Calculated properties

Calculations on hexagonal CaY2Mg6 in P6/mmm, No. 191 with r2SCAN meta-GGA yield a unscreened plasma energy of free electrons of 4.07 eV, a least unscreened plasma energy over polarisations of 3.60 eV, a lowest plasmon of 11.15 eV, a plasmonic quality −ε1/ε2 at 633 nm of 0.61, a sunlight absorbed by an opaque piece of 32 % and a daylight through a 10 nm film of 36 %.
Calculations on monoclinic Ni2GaAs in P21/c, No. 14 with r2SCAN meta-GGA yield a unscreened plasma energy of free electrons of 3.93 eV, a least unscreened plasma energy over polarisations of 3.58 eV, a lowest plasmon of 18.44 eV, a plasmonic quality −ε1/ε2 at 633 nm of 0.02, a sunlight absorbed by an opaque piece of 43 % and a daylight through a 10 nm film of 24 %.
With r2SCAN meta-GGA, we obtain for Ti4CoRh3 in P4/mmm a unscreened plasma energy of free electrons of 4.01 eV, a least unscreened plasma energy over polarisations of 2.96 eV, a lowest plasmon of 11.80 eV, a sunlight absorbed by an opaque piece of 43 %, a daylight through a 10 nm film of 27 % and a width of hyperbolic range of 0.00 eV.
Calculations on orthorhombic Y6Ru5Ga in Immm, No. 71 with r2SCAN meta-GGA yield a unscreened plasma energy of free electrons of 3.83 eV, a least unscreened plasma energy over polarisations of 3.48 eV, a lowest plasmon of 11.36 eV, a plasmonic quality −ε1/ε2 at 633 nm of 0.33, a sunlight absorbed by an opaque piece of 40 % and a daylight through a 10 nm film of 37 %.
With r2SCAN meta-GGA, we obtain for Ag5Au4Zn4 in I4/m a unscreened plasma energy of free electrons of 7.15 eV, a plasmonic quality −ε1/ε2 at 633 nm of 2.3, a sunlight absorbed by an opaque piece of 17 %, a daylight through a 10 nm film of 38 %, a width of hyperbolic range of 0.00 eV and a mean interband ε2 from 800 to 2500 nm of 43.
Calculations on orthorhombic Y4GeCBi in Cmcm, No. 63 with r2SCAN meta-GGA yield a unscreened plasma energy of free electrons of 2.41 eV, a lowest plasmon of 14.31 eV, a sunlight absorbed by an opaque piece of 58 %, a daylight through a 10 nm film of 33 %, a width of hyperbolic range of 0.00 eV and a mean interband ε2 from 800 to 2500 nm of 16.
Calculations on BaLa4Se5 in C2/m with r²SCAN+rVV10 yield a unscreened plasma energy of free electrons of 3.89 eV, a least unscreened plasma energy over polarisations of 3.28 eV, a lowest plasmon of 11.25 eV, a sunlight absorbed by an opaque piece of 50 %, a daylight through a 10 nm film of 72 % and a width of hyperbolic range of 0.00 eV.
With r²SCAN+rVV10, we obtain for monoclinic Au4GeBi5 in C2/m, No. 12 a unscreened plasma energy of free electrons of 5.57 eV, a least unscreened plasma energy over polarisations of 4.71 eV, a lowest plasmon of 10.01 eV, a plasmonic quality −ε1/ε2 at 633 nm of 0.86, a sunlight absorbed by an opaque piece of 25 % and a daylight through a 10 nm film of 19 %.
With r2SCAN meta-GGA, we obtain for tetragonal Hf2Al in I4/mcm, No. 140 a unscreened plasma energy of free electrons of 3.72 eV, a least unscreened plasma energy over polarisations of 3.12 eV, a lowest plasmon of 16.91 eV, a sunlight absorbed by an opaque piece of 46 %, a daylight through a 10 nm film of 25 % and a width of hyperbolic range of 0.00 eV.
With r2SCAN meta-GGA, we obtain for tetragonal YAu4In in P4/mmm, No. 123 a unscreened plasma energy of free electrons of 6.02 eV, a least unscreened plasma energy over polarisations of 5.37 eV, a lowest plasmon of 10.87 eV, a plasmonic quality −ε1/ε2 at 633 nm of 1.2, a sunlight absorbed by an opaque piece of 26 % and a daylight through a 10 nm film of 36 %.
With r2SCAN meta-GGA, we obtain for orthorhombic Ba3Ga3Ge2 in Cmcm, No. 63 a unscreened plasma energy of free electrons of 2.12 eV, a least unscreened plasma energy over polarisations of 1.07 eV, a lowest plasmon of 10.98 eV, a sunlight absorbed by an opaque piece of 53 %, a daylight through a 10 nm film of 29 % and a width of hyperbolic range of 0.26 eV.
With r2SCAN meta-GGA, we obtain for tetragonal YbSe2 in P4/nmm, No. 129 a unscreened plasma energy of free electrons of 4.44 eV, a least unscreened plasma energy over polarisations of 0.84 eV, a lowest plasmon of 2.93 eV, a width of clear window above plasmon of 0.00 eV, a plasmonic quality −ε1/ε2 at 633 nm of 1.7 and a sunlight absorbed by an opaque piece of 42 %.
With r²SCAN+rVV10, we obtain for BaLaPdSe3 in Cmcm a unscreened plasma energy of free electrons of 1.79 eV, a least unscreened plasma energy over polarisations of 1.24 eV, a lowest plasmon of 1.19 eV, a width of clear window above plasmon of 0.00 eV, a sunlight absorbed by an opaque piece of 74 % and a daylight through a 10 nm film of 77 %.
With r2SCAN meta-GGA, we obtain for tetragonal Sr2Rh4ZnGe3 in P-4m2, No. 115 a unscreened plasma energy of free electrons of 3.85 eV, a least unscreened plasma energy over polarisations of 3.08 eV, a lowest plasmon of 13.81 eV, a plasmonic quality −ε1/ε2 at 633 nm of 0.23, a sunlight absorbed by an opaque piece of 40 % and a daylight through a 10 nm film of 29 %.
With r2SCAN meta-GGA, we obtain for monoclinic LaYCo in P21/m, No. 11 a unscreened plasma energy of free electrons of 2.81 eV, a least unscreened plasma energy over polarisations of 2.15 eV, a lowest plasmon of 10.72 eV, a plasmonic quality −ε1/ε2 at 633 nm of 0.01, a sunlight absorbed by an opaque piece of 44 % and a daylight through a 10 nm film of 25 %.
With r2SCAN meta-GGA, we obtain for SrIn2Sn2 in I4/mmm a unscreened plasma energy of free electrons of 6.20 eV, a least unscreened plasma energy over polarisations of 2.44 eV, a lowest plasmon of 11.48 eV, a sunlight absorbed by an opaque piece of 36 %, a daylight through a 10 nm film of 18 % and a width of hyperbolic range of 0.86 eV.
With r2SCAN meta-GGA, we obtain for hexagonal BaIn3 in P63/mmc, No. 194 a unscreened plasma energy of free electrons of 3.95 eV, a least unscreened plasma energy over polarisations of 3.03 eV, a lowest plasmon of 9.96 eV, a plasmonic quality −ε1/ε2 at 633 nm of 0.58, a sunlight absorbed by an opaque piece of 39 % and a daylight through a 10 nm film of 31 %.
With r2SCAN meta-GGA, we obtain for Mn2VAl in P4/mmm a unscreened plasma energy of free electrons of 4.52 eV, a least unscreened plasma energy over polarisations of 4.33 eV, a lowest plasmon of 16.22 eV, a sunlight absorbed by an opaque piece of 48 %, a daylight through a 10 nm film of 24 % and a width of hyperbolic range of 0.00 eV.
With r2SCAN meta-GGA, we obtain for orthorhombic LaRuRhB2 in F222, No. 22 a unscreened plasma energy of free electrons of 3.16 eV, a least unscreened plasma energy over polarisations of 2.71 eV, a lowest plasmon of 13.72 eV, a sunlight absorbed by an opaque piece of 52 %, a daylight through a 10 nm film of 22 % and a width of hyperbolic range of 0.00 eV.
With r2SCAN meta-GGA, we obtain for monoclinic MgAg4Al3 in C2/m, No. 12 a unscreened plasma energy of free electrons of 5.82 eV, a least unscreened plasma energy over polarisations of 4.74 eV, a lowest plasmon of 11.99 eV, a plasmonic quality −ε1/ε2 at 633 nm of 0.30, a sunlight absorbed by an opaque piece of 30 % and a daylight through a 10 nm film of 14 %.
Calculations on orthorhombic CaYAu2 in Amm2, No. 38 with r2SCAN meta-GGA yield a unscreened plasma energy of free electrons of 4.04 eV, a least unscreened plasma energy over polarisations of 3.34 eV, a lowest plasmon of 11.89 eV, a plasmonic quality −ε1/ε2 at 633 nm of 0.65, a sunlight absorbed by an opaque piece of 35 % and a daylight through a 10 nm film of 43 %.
Calculations on tetragonal CaRhGa6 in P4/mmm, No. 123 with r2SCAN meta-GGA yield a unscreened plasma energy of free electrons of 5.65 eV, a least unscreened plasma energy over polarisations of 4.72 eV, a lowest plasmon of 14.22 eV, a plasmonic quality −ε1/ε2 at 633 nm of 0.12, a sunlight absorbed by an opaque piece of 35 % and a daylight through a 10 nm film of 22 %.
Calculations on orthorhombic Nb12Ga3Ge in Pmmm, No. 47 with r2SCAN meta-GGA yield a unscreened plasma energy of free electrons of 3.67 eV, a least unscreened plasma energy over polarisations of 3.60 eV, a lowest plasmon of 19.55 eV, a sunlight absorbed by an opaque piece of 37 %, a daylight through a 10 nm film of 18 % and a width of hyperbolic range of 0.00 eV.
Calculations on orthorhombic TaW in Cmme, No. 67 with r2SCAN meta-GGA yield a unscreened plasma energy of free electrons of 7.14 eV, a least unscreened plasma energy over polarisations of 6.66 eV, a plasmonic quality −ε1/ε2 at 633 nm of 0.11, a sunlight absorbed by an opaque piece of 36 %, a daylight through a 10 nm film of 21 % and a width of hyperbolic range of 0.00 eV.